Simulation summary

Compound  Symmetry  Method  Result
CuC2S2O6F6  P-1, triclinic  r2SCAN+rVV10  elastic constant (C45) 1.2 GPa; elastic constant (C46) -1.1 GPa; elastic constant (C56) -0.3 GPa
ScAl2CON  R-3m, rhombohedral  r2SCAN  elastic constant (C11) 394 GPa; elastic constant (C12) 104 GPa; elastic constant (C13) 108 GPa; elastic constant (C33) 309 GPa; elastic constant (C44) 137 GPa; elastic constant (C14) -10.5 GPa
GaCr4Te8  F-43m  r2SCAN+rVV10  elastic constant (C11) 63.5 GPa; elastic constant (C12) 32.5 GPa; elastic constant (C44) 16.3 GPa
YZrW4  F-43m, cubic  r2SCAN  elastic constant (C11) 275 GPa; elastic constant (C12) 158 GPa; elastic constant (C44) 79.2 GPa
Ca4Au3As  I4/mmm, tetragonal  r2SCAN  elastic constant (C11) 87.2 GPa; elastic constant (C12) 44.8 GPa; elastic constant (C13) 36.8 GPa; elastic constant (C33) 89.2 GPa; elastic constant (C44) 25.0 GPa; elastic constant (C66) 34.7 GPa
Y2Rh5P2  P4/mmm, tetragonal  r2SCAN  elastic constant (C11) 266 GPa; elastic constant (C12) 109 GPa; elastic constant (C13) 111 GPa; elastic constant (C33) 234 GPa; elastic constant (C44) 95.9 GPa; elastic constant (C66) 93.0 GPa
YRhPd4  Cmmm, orthorhombic  r2SCAN  elastic constant (C44) 63.7 GPa; elastic constant (C55) 46.9 GPa; elastic constant (C66) 62.1 GPa
Sn2Te3  Pnma, orthorhombic  r2SCAN+rVV10  elastic constant (C44) 15.1 GPa; elastic constant (C55) 16.3 GPa; elastic constant (C66) 14.7 GPa
Ti5ZnIn2  I4/mmm, tetragonal  r2SCAN  elastic constant (C11) 143 GPa; elastic constant (C12) 103 GPa; elastic constant (C13) 63.2 GPa; elastic constant (C33) 162 GPa; elastic constant (C44) 78.3 GPa; elastic constant (C66) 85.3 GPa
KCuPO4  Cmce, orthorhombic  r2SCAN  elastic constant (C44) 18.2 GPa; elastic constant (C55) 14.3 GPa; elastic constant (C66) 32.7 GPa
ErPt  Pnma, orthorhombic  r2SCAN  elastic constant (C44) 50.1 GPa; elastic constant (C55) 36.3 GPa; elastic constant (C66) 50.9 GPa
NH4V(HPO3)2  Cmc21, orthorhombic  r2SCAN+U+rVV10  elastic constant (C44) 15.9 GPa; elastic constant (C55) 15.4 GPa; elastic constant (C66) 53.4 GPa
CdSnSbP  Cc, monoclinic  r2SCAN+rVV10  elastic constant (C11) 91.3 GPa; elastic constant (C12) 28.3 GPa; elastic constant (C13) 44.2 GPa; elastic constant (C22) 91.6 GPa; elastic constant (C23) 44.6 GPa; elastic constant (C33) 74.4 GPa
CaLaFeVO6  Pc, monoclinic  r2SCAN+U  elastic constant (C44) 95.9 GPa; elastic constant (C55) 93.0 GPa; elastic constant (C66) 75.8 GPa; elastic constant (C15) -12.2 GPa; elastic constant (C25) -0.9 GPa; elastic constant (C35) 1.1 GPa
ZnO  R3m, rhombohedral  r2SCAN  elastic constant (C11) 211 GPa; elastic constant (C12) 130 GPa; elastic constant (C13) 111 GPa; elastic constant (C33) 228 GPa; elastic constant (C44) 36.7 GPa; elastic constant (C14) 7.8 GPa
ScFePt2  P4/mmm  r2SCAN  elastic constant (C11) 252 GPa; elastic constant (C12) 124 GPa; elastic constant (C13) 142 GPa; elastic constant (C33) 276 GPa; elastic constant (C44) 96.9 GPa; elastic constant (C66) 64.3 GPa
C12H18Au2CuN6  P21, monoclinic  r2SCAN+rVV10  elastic constant (C44) 5.0 GPa; elastic constant (C55) 12.2 GPa; elastic constant (C66) 8.0 GPa; elastic constant (C15) -1.3 GPa; elastic constant (C25) 1.0 GPa; elastic constant (C35) 1.3 GPa
BaHfS3  Pnma, orthorhombic  r2SCAN  elastic constant (C11) 65.0 GPa; elastic constant (C12) 34.3 GPa; elastic constant (C13) 46.4 GPa; elastic constant (C22) 125 GPa; elastic constant (C23) 29.5 GPa; elastic constant (C33) 95.4 GPa
CaVSi2O7  C2  r2SCAN+U and HSE06  elastic constant (C11) 318 GPa; elastic constant (C12) 104 GPa; elastic constant (C13) 120 GPa; elastic constant (C22) 207 GPa; elastic constant (C23) 124 GPa; elastic constant (C33) 251 GPa
Ni4Ga3Ge  R3, rhombohedral  r2SCAN  elastic constant (C11) 258 GPa; elastic constant (C12) 109 GPa; elastic constant (C13) 119 GPa; elastic constant (C33) 266 GPa; elastic constant (C44) 79.1 GPa; elastic constant (C14) 5.6 GPa
CaMg5Ag2  Immm, orthorhombic  r2SCAN  elastic constant (C44) 12.9 GPa; elastic constant (C55) 31.9 GPa; elastic constant (C66) 29.9 GPa
Ga3VO7  R3m, rhombohedral  r2SCAN  elastic constant (C11) 215 GPa; elastic constant (C12) 104 GPa; elastic constant (C13) 124 GPa; elastic constant (C33) 251 GPa; elastic constant (C44) 63.9 GPa; elastic constant (C14) 1.9 GPa
YAu2Sn  Fm-3m  r2SCAN  elastic constant (C11) 107 GPa; elastic constant (C12) 94.7 GPa; elastic constant (C44) 34.1 GPa
HAsTeO5  P21/c  r2SCAN+rVV10  elastic constant (C11) 70.9 GPa; elastic constant (C12) 22.5 GPa; elastic constant (C13) 33.7 GPa; elastic constant (C22) 84.2 GPa; elastic constant (C23) 16.6 GPa; elastic constant (C33) 61.9 GPa
C7H5MnNO5  P21/c  r2SCAN+rVV10  elastic constant (C44) 37.2 GPa; elastic constant (C55) 12.3 GPa; elastic constant (C66) 8.4 GPa; elastic constant (C15) -2.9 GPa; elastic constant (C25) 6.4 GPa; elastic constant (C35) 7.6 GPa
Mg5TiIn2  Amm2, orthorhombic  r2SCAN  elastic constant (C11) 101 GPa; elastic constant (C12) 27.9 GPa; elastic constant (C13) 33.6 GPa; elastic constant (C22) 97.9 GPa; elastic constant (C23) 29.9 GPa; elastic constant (C33) 90.3 GPa
HoFe2Si2  I4/mmm, tetragonal  r2SCAN  elastic constant (C11) 193 GPa; elastic constant (C12) 115 GPa; elastic constant (C13) 83.7 GPa; elastic constant (C33) 253 GPa; elastic constant (C44) 78.9 GPa; elastic constant (C66) 104 GPa
Zn2P2S6  P-1  r2SCAN+rVV10  elastic constant (C44) 3.2 GPa; elastic constant (C55) 9.5 GPa; elastic constant (C66) 36.6 GPa; elastic constant (C14) 1.3 GPa; elastic constant (C15) 3.1 GPa; elastic constant (C16) 1.2 GPa
α-LiAlSiO4  R3, rhombohedral  r2SCAN  elastic constant (C15) 1.3 GPa
HgI3  C2, monoclinic  r2SCAN+rVV10  elastic constant (C44) 8.0 GPa; elastic constant (C55) 6.3 GPa; elastic constant (C66) 5.8 GPa; elastic constant (C15) 8.5 GPa; elastic constant (C25) -1.0 GPa; elastic constant (C35) -0.7 GPa
SrLaPt2  Amm2, orthorhombic  r2SCAN  elastic constant (C11) 95.8 GPa; elastic constant (C12) 63.8 GPa; elastic constant (C13) 53.7 GPa; elastic constant (C22) 103 GPa; elastic constant (C23) 45.2 GPa; elastic constant (C33) 95.5 GPa
Ta5Nb4Rh2  C2/m, monoclinic  r2SCAN  elastic constant (C46) -2.8 GPa